Calculated properties

ZrTiN2 in P63/mmc, (10-13) surface / r2SCAN / surface energy per unit area: 2.0 J m-2
(01-15)-oriented ZrTi2B4C surface in R-3m, rhombohedral / r2SCAN / surface energy per unit area: 3.1 J m-2